Calculated properties

the barium gallium titanium sulfide Ba₂GaTiS₅ (space group Cmc2₁, No. 36) was studied in r2SCAN+rVV10, where its bulk modulus B equals 50 GPa.